DFT results

Within r2SCAN, Pt7ZnSi2 [I4/mmm] is found to have an average Bader volume of Pt of 18.2 Å3, an average Bader volume of Zn of 10.2 Å3 and an average Bader volume of Si of 7.2 Å3.
Within PET-OMat-S (machine-learned potential), Sr2Mn4SnSi3 [Amm2] (remark: without LO-TO splitting) is found to have a maximum zone-center phonon frequency (no LO-TO splitting) of 347 cm-1.
Within r2SCAN, V2CrCoIr2Al2 [P-4m2] is found to have a n(V 3d) per atom summed over filled states of 3.8, an occupied V 3d band center relative to the Fermi level of -2.64 eV, a n(Cr 3d) per atom summed over filled states of 5.2, an occupied Cr 3d band center relative to the Fermi level of -2.14 eV, a n(Co 3d) per atom summed over filled states of 7.9 and an occupied Co 3d band center relative to the Fermi level of -2.37 eV.
Within r2SCAN, Hf5Ga3 [P63/mcm] is found to have a G-modulus of 80.9 GPa, a Young's modulus E of 201 GPa, a transverse contraction ratio of 0.24, a density of 11.7 g/cm3, a modulus of hydrostatic compression of 128 GPa and an A^U of 0.06.